Compound	Space group	Case	Theory	Remark	Result
Mn2GeSe4	I-42m	-	DFT-LDA	doubtful: it includes the strain energy of another functional's geometry	formation energy per atom -0.13 eV atom⁻¹
Bi2MnS4(31-2)	C2/m	top layer S, then Bi, S and BiS2, from the bulk band edges	HSE	-	surface ionisation energy 5.25 eV
Ba3Ru2O7	I4/mmm	-	r²SCAN	-	spin polarisation of the current -59 %
NaNO3(10-11)/AlGaN2(100) [wurtzite (11-20)]	-	-	r2SCAN+rVV10 with HSE06 band edges	-	VBM of the film relative to the substrate -1.63 eV; CBM of the film relative to the substrate -0.886 eV
ScInTeO6	P-31c	-	r²SCAN	-	E above hull 72 meV per atom; crystal binding energy relative to isolated atoms 4.93 eV atom⁻¹; density 5.87 g/cm3; E_form (SOC) -2.058 eV atom⁻¹
AgZnGa6	P4/mmm	in the unit cell of MgZnGa6	r2SCAN+D3(BJ)	-	DOS within ~0.2 eV of EF 0.349 states/eV per atom
Ba4PoTe3	Pm-3m	-	optPBE-vdW	-	longitudinal wave speed cL in a polycrystal 3.112 km s⁻¹; polycrystalline shear wave velocity 1.779 km s⁻¹; Debye temperature derived from elastic moduli 165.6 K
K2Na3TlO4	Pnnm	-	HSE	-	computed lowest direct bandgap 2.75 eV; computed electronic band gap Eg with SOC included 2.76 eV; computed direct gap Eg,dir with spin-orbit coupling included 2.76 eV
Ti6VIr5	Cmmm	-	r²SCAN	-	elastic stiffness constant C11 347 GPa; elastic stiffness constant C12 179 GPa; elastic stiffness constant C13 183 GPa; elastic stiffness constant C22 352 GPa; elastic stiffness constant C23 179 GPa; elastic stiffness constant C33 294 GPa
BeCdGe2P4	I-4	-	r2SCAN shifted to the HSE06 gap	-	computed excess of the optical onset over the energy gap 0.42 eV; direct-transition absorption onset at α = 10 × 10⁴ cm⁻¹ 2.59 eV; absorption coefficient at 589 nm from direct transitions 0.78 per μm; theoretical maximum power conversion efficiency of a 0.5 μm thick solar cell from direct absorption 15.9 %
Ni4PdPt3	P4/mmm	-	r²SCAN	-	atomic volume 13.1 A^3/atom
Li2Cu2TiS4	I-42m	-	r²SCAN	-	Bader partial charge averaged over Li sites 0.89 e; Bader partial charge averaged over Cu sites 0.49 e; Bader partial charge averaged over Ti sites 1.70 e; Bader partial charge averaged over S sites -1.11 e
bulk Janus 3R-MoSeS	-	-	HSE	-	ε_inf 12.1; optical index n 3.48; Δn 1.426; reflectivity below the band gap 0.307; electronic dipole polarizability 10.9 Å³ per formula unit
LaNiSn	P-62m	-	r²SCAN	-	real permittivity ε′ at 633 nm 3.6; optical dielectric constant (imaginary part, 633 nm) 20
ZnSnP2(101)/CuGaSe2(101), coincidence cell 2	-	-	r2SCAN+rVV10	this method missed its lab check	VBM of the film relative to the substrate -0.04 eV; CBM of the film relative to the substrate 0.68 eV
Nb(110)/Ag2ZnSiO4(010) interface	-	-	r2SCAN+rVV10	this method failed a lab check: work of separation	interface separation energy 3.03 J/m²